Compound	Space group	Case	Method	Remark	Result
Cl₆CoCs₂	No. 225	-	r2SCAN+U+rVV10	-	density 3.54 g cm⁻³
rubidium cadmium chloride	No. 123	-	r2SCAN	-	r2SCAN electronic dielectric constant 3.11
HfZrS2Te2	Pm	-	r2SCAN	doubtful: it includes the strain energy of another functional's geometry	formation energy from the elements -1.4 eV atom⁻¹
LuReZnZr	No. 99	-	r2SCAN+rVV10	-	net magnetization 0.0 μB per atom
Ge4AsTe5	C2/m	-	r2SCAN+rVV10	-	theoretical energy band gap 0.0 eV
ScAlN2	R-3m	-	PBEsol	-	frequency of the lowest Γ-point optical mode (negative values denote imaginary frequencies) 217.2 cm-1; mean electronic dielectric constant ε∞ 8.047; zero-frequency electronic refractive index (directional average) 2.837; Δn (ne − no) -0.026
H₃I₃PtRb₂	No. 157	-	r2SCAN+rVV10	-	net magnetization 0.0 μB per atom
RuWMo2	Fm-3m	on the lattice of NbWMo2	PBEsol	-	average nearest-neighbor distance 2.742 Å; average distance from the Ru site to its 8 nearest neighbors 2.742 Å
Co₃Fe₅	No. 127	-	r2SCAN	-	density 8.31 g cm⁻³; energy relative to the most stable decomposition products -1 meV per atom; cohesive energy Ec 4.87 eV atom⁻¹; DOS at the Fermi level 0.25 per eV per atom
NbNi₂P₂Sc	No. 11	-	r2SCAN	-	root mean square Fermi velocity 2.58 10⁵ m/s
Ru2IrNi	P3m1	-	PBEsol	-	unit cell dimension a 2.678 Å; unit-cell parameter c 8.318 Å; density 14.56 g cm⁻³; average nearest-neighbor distance 2.564 Å
LaNi4Be	P-6m2	-	PBEsol	-	net magnetization 0.0 μB per atom
HfN₂Sc	No. 123	-	PBEsol	-	density 9.332 g cm⁻³; average nearest-neighbor distance 2.232 Å; mean Hf–neighbor distance (6 nearest neighbors) 2.236 Å; mean Sc–neighbor distance (6 nearest neighbors) 2.236 Å
Co₁₄Pb₇Te₆Zr₁₃	No. 146	-	r2SCAN	-	density 9.36 g cm⁻³; energy relative to the most stable decomposition products 7 meV per atom; cohesive energy Ec 4.79 eV atom⁻¹
CeIr₂Si	No. 141	-	PBE	-	net magnetization 0.1 μB per atom
AgPb	P4/mmm	-	PBEsol	-	bulk modulus 67 GPa
Cu₂Mg₅Nd	No. 63	-	r2SCAN	-	density 3.85 g cm⁻³; energy relative to the most stable decomposition products 71 meV per atom; DOS at the Fermi level 0.46 per eV per atom
AsBGaSb	No. 160	-	MACE-MPA-0 (machine-learned potential)	-	elastic stiffness coefficient c44 32.21 GPa; Poisson's ratio from the Hill-averaged bulk and shear moduli 0.285; Vickers hardness predicted by an empirical model 5.460 GPa; polycrystalline P-wave velocity 4.679 km s⁻¹; aggregate shear-wave velocity VS 2.567 km s⁻¹; Debye temperature ΘD from the average sound velocity 309.0 K
HfN₄NbV₂	No. 187	-	WC	-	density of states N(E) averaged over approximately EF ± 0.2 eV 0.268 states/eV per atom
BaOTeZn	No. 160	-	DD-r2SCANH with spin-orbit coupling	-	theoretical energy band gap 3.1 eV
Be₂CuPt	No. 139	-	PBEsol	-	volume 10 Å3/atom
CuPd₆Tm	No. 225	-	r2SCAN	-	density 11.66 g cm⁻³; energy relative to the most stable decomposition products 63 meV per atom; DOS at the Fermi level 0.81 per eV per atom
sodium niobate (phase Q)	-	-	r2SCAN+rVV10	-	net magnetization 0.0 μB per atom
ordered InSe₀.₅S₀.₅	-	nanosheet, double layer, interlayer rotation 180°, S at the Se top site	PET-OMAD-S+D3(BJ) (machine-learned potential)	-	interlayer binding energy of the bilayer 0.305 J/m²